r2SCAN gives CeZn₂ (Imma) an energy above hull (E_hull) of 0.0 meV/atom, a cohesive energy of 2.66 eV per atom, a DOS at EF of 1.04 per eV per atom, an unrenormalized Sommerfeld coefficient γ0 of 7.38 mJ/(mol K²) and a volumetric mass density of 7.08 g cm⁻³. r²SCAN+rVV10 gives aluminum silicon oxynitride glass (Al₀.₈₈Si₀.₁₂O₁.₂₁₃N₀.₂₃₁) (remark: a learned potential made the glass) a vibrational entropy (300 K) of 1.53 k_B per atom and a ZPE of 94.0 meV/atom. PBEsol gives D022 TiAl3 (I4/mmm) a lowest optical phonon frequency at Γ (imaginary shown as negative) of 203.1 1/cm, an αV/3 (300 K) of 10.56 ppm/°C, an α⊥c(300 K) of 10.68 ppm/°C, a linear thermal expansion coefficient parallel to the c axis at 300 K of 10.34 ppm/°C, an average Grüneisen parameter at 300 K of 1.496 and a CP(T = 300 K) of 89.92 J/(mol K). Measurements on TiAl3 (I4/mmm) find a linear thermal expansion coefficient of 10.65 10⁻⁶/K (293 to 1143 K), a linear thermal expansion coefficient of 13.5 10⁻⁶/K and a heat capacity of 98.38 J/(mol K) (298 K). r2SCAN predicts that Al₂FeIr₂NiZr₂ (P4̄m2) has an energy above hull (E_hull) of 67 meV/atom, a cohesive energy of 6.00 eV per atom, a DOS at EF of 0.41 per eV per atom, an unrenormalized Sommerfeld coefficient γ0 of 7.76 mJ/(mol K²), a volumetric mass density of 10.11 g cm⁻³ and a cohesive energy with SOC of 5.77 eV per atom. r2SCAN predicts that CoSc₄ (I4/m) has an energy above hull (E_hull) of 6 meV/atom, a cohesive energy of 4.28 eV per atom, a DOS at EF of 0.58 per eV per atom, an unrenormalized Sommerfeld coefficient γ0 of 6.90 mJ/(mol K²) and a volumetric mass density of 3.73 g cm⁻³. PBEsol gives Mg₂N₂Sr (P3̄m1) an entropy at 298.15 K of 100.15 J/(mol K). r2SCAN gives Al₃CoIrNiZr₃ (P6̄) an energy above hull (E_hull) of 17 meV/atom, a cohesive energy of 5.67 eV per atom, a DOS at EF of 0.47 per eV per atom, an unrenormalized Sommerfeld coefficient γ0 of 10.08 mJ/(mol K²), a volumetric mass density of 7.52 g cm⁻³ and a ΔHf (incl. SOC) of -0.744 eV per atom. r²SCAN, harmonic predicts that NOTi₄ (I4₁md) has a ratio of upper to lower edge energy of the lowest-energy phonon gap with the r2SCAN meta-GGA (taken as 1 if gapless) of 1.19, a ZPVE (r²SCAN) of 63.2 meV/atom and a vibrational entropy S_vib at 298 K (r2SCAN) of 110.4 J/(mol K). PBEsol+DMFT predicts that AsPVW(010) (Pmn2₁) (d_slab = 11.4 Å) has a coefficient of the T-linear term in the electronic heat capacity of 5.944 mJ/(mol K²). PBEsol+DMFT predicts that Y5CoAu4 (P4/mmm) has a coefficient of the T-linear term in the electronic heat capacity of 26.06 mJ/(mol K²). r²SCAN+rVV10 gives B2 EuSe an energy above hull (E_hull) of 287 meV/atom, a cohesive energy of 4.62 eV per atom, a DOS at EF of 0.24 per eV per atom, an unrenormalized Sommerfeld coefficient γ0 of 1.14 mJ/(mol K²) and a volumetric mass density of 7.53 g cm⁻³. In experiments on EuSe (Fm-3m), the cohesive energy is 861.8 kJ/mol (atomisation enthalpy at 298.15 K, weighted average of three measurements, Knudsen effusion mass spectrometry). In experiments on EuSe (phase not stated), the density is 6.45 g/cm³ (298 K, cubic crystals). r²SCAN+U gives O₉Sc₄V₂ (P3̄c1) an isochoric molar heat capacity at 50 K of 21 J/(mol K), an isochoric molar heat capacity at 100 K of 93 J/(mol K), an isochoric molar heat capacity at 200 K of 222 J/(mol K), an isochoric molar heat capacity at 298 K of 288 J/(mol K), an isochoric molar heat capacity at 600 K of 348 J/(mol K) and an isochoric molar heat capacity at 1000 K of 364 J/(mol K). r2SCAN predicts that CLaZn (C2/m) has an energy above hull (E_hull) of 26 meV/atom, a cohesive energy of 4.67 eV per atom, a DOS at EF of 0.76 per eV per atom, an unrenormalized Sommerfeld coefficient γ0 of 5.37 mJ/(mol K²) and a volumetric mass density of 5.88 g cm⁻³. r2SCAN gives CuRhScZr (F4̄3m) an energy above hull (E_hull) of 58 meV/atom, a cohesive energy of 5.32 eV per atom, a DOS at EF of 0.70 per eV per atom, an unrenormalized Sommerfeld coefficient γ0 of 6.64 mJ/(mol K²) and a volumetric mass density of 7.31 g cm⁻³. r2SCAN gives Ti3V3Au2 (Pmm2) an energy above hull (E_hull) of 6 meV/atom, a cohesive energy of 4.64 eV per atom, a DOS at EF of 0.72 per eV per atom, an unrenormalized Sommerfeld coefficient γ0 of 13.60 mJ/(mol K²), a volumetric mass density of 9.22 g cm⁻³ and a ΔHf (incl. SOC) of -0.309 eV per atom. r2SCAN predicts that InNiTb (P6̄2m) has an energy above hull (E_hull) of 5 meV/atom, a DOS at EF of 0.93 per eV per atom, an unrenormalized Sommerfeld coefficient γ0 of 6.57 mJ/(mol K²) and a volumetric mass density of 9.20 g cm⁻³.